Calculated properties

Crystal	Symmetry	lab value	Functional	DFT (r2SCAN) vibrational entropy at T = 298 K [J/(mol K)]	max. phonon frequency at q = 0 (r2SCAN, without NAC) [cm^-1]	Frequency of the most unstable phonon mode from r2SCAN (negative, or 0 if all modes are stable) [cm^-1]	Frequency of the lowest-lying optic mode at the Brillouin-zone centre (r²SCAN, imaginary taken as negative) [cm^-1]	r²SCAN mean phonon frequency [cm^-1]	r2SCAN-calculated energy of zero-point motion [meV per atom]
orthorhombic Nd₃NiGa₁₀	Pmmm, no. 47	-	r²SCAN, harmonic	518	268	0	41	145	27.0
Y6MoO12	R-3	-	r²SCAN, harmonic	380	761	0	112	334	62.1
orthorhombic Cu₂SnTe₃	Imm2, no. 44	Cu2SnTe3 (phase not stated): standard entropy 278 J/(mol K) (298 K, EMF)	r²SCAN, harmonic	256.8	184	0	48	117	21.7
Cu3Sn	P63/mmc	-	r²SCAN, harmonic	153.6	221	0	87	133	24.6
orthorhombic AgZn₂F₅	Cmcm, no. 63	-	r²SCAN, harmonic	234.4	469	0	46	226	42.0
antiperovskite Ca₃GeN	-	-	r²SCAN, harmonic	157.0	351	0	118	198	36.7